## YMnFe (Imma)
r2SCAN results
shortest Fe–Fe bond length: 2.64 Å
shortest Mn–Mn bond length: 2.69 Å
nearest-neighbour bond length d(Y–Mn): 3.11 Å